{"compound": "K3BaSbTe", "space_group": "P-6m2, No. 187", "system": "element: Ba", "method": "r2SCAN, harmonic", "high-to-low edge ratio of the lowest-lying vibrational band gap at the r2SCAN level (1 if no gap opens)": 1.05, "E_ZPE (r2SCAN) [meV/atom]": 15.5, "phonon entropy at 298 K calculated with r2SCAN [J/(mol K)]": 303.0, "Ba phonon band center from r2SCAN [cm-1]": 73, "r²SCAN average force constant of barium [N/m]": 55}
{"compound": "CoNiBe3", "space_group": "I4mm", "system": "element: Ni", "method": "r2SCAN, harmonic", "high-to-low edge ratio of the lowest-lying vibrational band gap at the r2SCAN level (1 if no gap opens)": 1.31, "E_ZPE (r2SCAN) [meV/atom]": 72.8, "phonon entropy at 298 K calculated with r2SCAN [J/(mol K)]": 78.0, "Ni phonon band center from r2SCAN [cm-1]": 220, "r²SCAN average force constant of nickel [N/m]": 187, "RMS displacement of Ni along one axis at 0 K (r2SCAN) [Å]": 0.038}
{"compound": "LiSi8", "space_group": "P-6m2, No. 187", "method": "r2SCAN, harmonic", "high-to-low edge ratio of the lowest-lying vibrational band gap at the r2SCAN level (1 if no gap opens)": 1, "E_ZPE (r2SCAN) [meV/atom]": 56.7, "phonon entropy at 298 K calculated with r2SCAN [J/(mol K)]": 189.0}
{"compound": "AcSBr", "space_group": "R-3m, No. 166", "method": "r2SCAN+rVV10, harmonic", "high-to-low edge ratio of the lowest-lying vibrational band gap at the r2SCAN level (1 if no gap opens)": 1.37, "E_ZPE (r2SCAN) [meV/atom]": 24.9, "phonon entropy at 298 K calculated with r2SCAN [J/(mol K)]": 121.5}
{"compound": "DyB3O6", "space_group": "P1, No. 1", "method": "r2SCAN+rVV10, harmonic", "high-to-low edge ratio of the lowest-lying vibrational band gap at the r2SCAN level (1 if no gap opens)": 1.01, "E_ZPE (r2SCAN) [meV/atom]": 115.4, "phonon entropy at 298 K calculated with r2SCAN [J/(mol K)]": 139}
{"compound": "CoNiBe2", "space_group": "Fm-3m, No. 225", "method": "r2SCAN, harmonic", "high-to-low edge ratio of the lowest-lying vibrational band gap at the r2SCAN level (1 if no gap opens)": 1.69, "E_ZPE (r2SCAN) [meV/atom]": 68.9, "phonon entropy at 298 K calculated with r2SCAN [J/(mol K)]": 66.0}
{"compound": "TiCuSn", "space_group": "P6_3mc, No. 186", "system": "element: Sn", "method": "r2SCAN, harmonic", "high-to-low edge ratio of the lowest-lying vibrational band gap at the r2SCAN level (1 if no gap opens)": 1, "E_ZPE (r2SCAN) [meV/atom]": 29.8, "phonon entropy at 298 K calculated with r2SCAN [J/(mol K)]": 102.9, "Sn phonon band center from r2SCAN [cm-1]": 140, "r²SCAN average force constant of tin [N/m]": 164, "RMS displacement of Sn along one axis at 0 K (r2SCAN) [Å]": 0.0358}
{"compound": "1T-TiTe2", "method": "r2SCAN+D4, harmonic", "high-to-low edge ratio of the lowest-lying vibrational band gap at the r2SCAN level (1 if no gap opens)": 1, "E_ZPE (r2SCAN) [meV/atom]": 24.4, "phonon entropy at 298 K calculated with r2SCAN [J/(mol K)]": 117.6, "harmonic vibrational heat capacity at 298 K calculated with r2SCAN [J/(mol K)]": 72.0}
{"compound": "Zn2(NH2)F3", "space_group": "Cm, No. 8", "method": "r2SCAN+rVV10, harmonic", "high-to-low edge ratio of the lowest-lying vibrational band gap at the r2SCAN level (1 if no gap opens)": 1.03, "E_ZPE (r2SCAN) [meV/atom]": 119.8, "phonon entropy at 298 K calculated with r2SCAN [J/(mol K)]": 168.8}
{"compound": "K2Au2ZrTe4", "space_group": "C222, No. 21", "method": "r2SCAN+rVV10, harmonic", "high-to-low edge ratio of the lowest-lying vibrational band gap at the r2SCAN level (1 if no gap opens)": 1.2, "E_ZPE (r2SCAN) [meV/atom]": 18.2, "phonon entropy at 298 K calculated with r2SCAN [J/(mol K)]": 439.2}
{"compound": "TaRuSb", "space_group": "F-43m, No. 216", "system": "element: Sb", "method": "r2SCAN, harmonic", "high-to-low edge ratio of the lowest-lying vibrational band gap at the r2SCAN level (1 if no gap opens)": 1, "E_ZPE (r2SCAN) [meV/atom]": 31.6, "phonon entropy at 298 K calculated with r2SCAN [J/(mol K)]": 96.9, "harmonic vibrational heat capacity at 298 K calculated with r2SCAN [J/(mol K)]": 70.5, "Sb phonon band center from r2SCAN [cm-1]": 165, "RMS displacement of Sb along one axis at 298 K (r2SCAN) [Å]": 0.061}
{"compound": "MgOsGe2", "space_group": "Cmcm, No. 63", "method": "r2SCAN, harmonic", "high-to-low edge ratio of the lowest-lying vibrational band gap at the r2SCAN level (1 if no gap opens)": 1, "E_ZPE (r2SCAN) [meV/atom]": 34.8, "phonon entropy at 298 K calculated with r2SCAN [J/(mol K)]": 121.2}
{"compound": "CsCl-type LaTl", "method": "r2SCAN, harmonic", "high-to-low edge ratio of the lowest-lying vibrational band gap at the r2SCAN level (1 if no gap opens)": 1, "E_ZPE (r2SCAN) [meV/atom]": 12.6, "phonon entropy at 298 K calculated with r2SCAN [J/(mol K)]": 112.2}
{"compound": "Ta3Te4", "space_group": "P6_3/m, No. 176", "system": "element: Te", "method": "r2SCAN+rVV10, harmonic", "high-to-low edge ratio of the lowest-lying vibrational band gap at the r2SCAN level (1 if no gap opens)": 1, "E_ZPE (r2SCAN) [meV/atom]": 23.7, "phonon entropy at 298 K calculated with r2SCAN [J/(mol K)]": 278.6, "Te phonon band center from r2SCAN [cm-1]": 132, "r²SCAN average force constant of tellurium [N/m]": 146, "RMS displacement of Te along one axis at 0 K (r2SCAN) [Å]": 0.0346}
{"compound": "Li4Ti11B6O12", "space_group": "P321", "method": "r2SCAN, harmonic", "high-to-low edge ratio of the lowest-lying vibrational band gap at the r2SCAN level (1 if no gap opens)": 1, "E_ZPE (r2SCAN) [meV/atom]": 81.2, "phonon entropy at 298 K calculated with r2SCAN [J/(mol K)]": 432}
{"compound": "WSeS", "space_group": "R3m", "method": "r2SCAN+D4, harmonic", "high-to-low edge ratio of the lowest-lying vibrational band gap at the r2SCAN level (1 if no gap opens)": 1.27, "E_ZPE (r2SCAN) [meV/atom]": 43.8, "phonon entropy at 298 K calculated with r2SCAN [J/(mol K)]": 79.2, "harmonic vibrational heat capacity at 298 K calculated with r2SCAN [J/(mol K)]": 66.3}